Computed values

[r2SCAN meta-GGA] Sc5Ru4Pd [P4/mmm]: density of electronic states at ε_F = 0.51 per eV per atom
[r2SCAN meta-GGA] Sc2CoGa2 [C2/m]: mean Bader atomic volume of scandium = 11.9 Å³, mean Bader atomic volume of cobalt = 18.5 Å³, mean Bader atomic volume of gallium = 22.3 Å³
[r2SCAN+U] orthorhombic K₂Zn₄Mn₂Si₄O₁₅ [Imm2]: calculated direct band gap = 2.18 eV
[r2SCAN meta-GGA] trigonal ordered ScMg₀.₅Zn₁.₅ [P3̄m1]: CIELAB lightness L* = 74, colour parameter a* = 0.00, b* value = 0.00, C* value in CIELAB color space = 0.00
[r2SCAN meta-GGA] orthorhombic Mn-Co-Ga compound MnCo₂Ga₈ [Cmmm], (100) surface plane: specific surface energy = 1.03 J/m2
[vdW-DF2] D019 lanthanum trialuminide (remark: doubtful): electronic DOS in a window of about ±0.2 eV centered on the Fermi energy = 0.326 states/eV per atom
[r2SCAN+rVV10] rhombohedral Ag₂TaSbO₆ [R3̄]: calculated density = 8.62 g cm⁻³, formation energy with respect to competing phases = 16 meV per atom, cohesive energy (E_coh) = 5.17 eV/atom
[r2SCAN+rVV10] cinnabar-type HgSe [P3221], at 300 K: frequency at 50% cumulative lattice thermal conductivity = 23 1/cm, frequency at 90% cumulative lattice thermal conductivity = 85 1/cm
[r2SCAN meta-GGA] MgCo3In2 [P4/mmm]: formation enthalpy = 0.17 eV/atom
[r2SCAN meta-GGA] CaGeO3 wollastonite [P-1]: stiffness coefficient c24 = 0.9 GPa, stiffness coefficient c25 = 1.6 GPa, stiffness coefficient c26 = -0.2 GPa, stiffness coefficient c34 = 0.9 GPa, stiffness coefficient c35 = 11.9 GPa, stiffness coefficient c36 = 1.1 GPa
[r2SCAN with HSE06 band edges] hexagonal dysprosium oxide, N_{O}, site 1a at 0 0 0: number of unpaired electrons (q = +2) = 1, number of unpaired electrons (q = +1) = 0.00, number of unpaired electrons (q = 0) = 1, number of unpaired electrons (q = -1) = 0.00
[PBEsol, with the gap widened to HSE06's] half-Heusler ZrPdGe [F-43m], carriers: holes: ε_∞ (scissor-corrected to the HSE06 gap) = 18.2, static permittivity ε_s (HSE06-corrected band gap) = 21.8
[r2SCAN meta-GGA] monoclinic ordered Hf₂NiSb₀.₅P₀.₅ [Pm]: Hf 5d PDOS at E_F (states/eV/Hf atom) = 0.78, Ni 3d PDOS at E_F (states/eV/Ni atom) = 0.55, Sb 5s PDOS at E_F (states/eV/Sb atom) = 0.011, Sb 5p PDOS at E_F (states/eV/Sb atom) = 0.14, P 3p PDOS at E_F (states/eV/P atom) = 0.082
[r2SCAN meta-GGA] cubic Ti₄ON₃ [Pm3̄m], at 600 K: frequency at 50% cumulative lattice thermal conductivity = 130 1/cm, frequency at 90% cumulative lattice thermal conductivity = 201 1/cm
[r2SCAN meta-GGA] Hf2NiIr [P21/m]: resistivity × MFP, worst axis = 19.1 ×10⁻¹⁶ Ω m²
[PBE0] α-alumina [R3̄c], Hᵢ–Oᵢ (remark: the host may rearrange around H_i–O_i(+3); the host may rearrange around O_i(+2)): pair binding energy (Hᵢ[+] + Oᵢ[2+] ⇌ (Hᵢ-Oᵢ)[3+], positive = bound) = -0.19 eV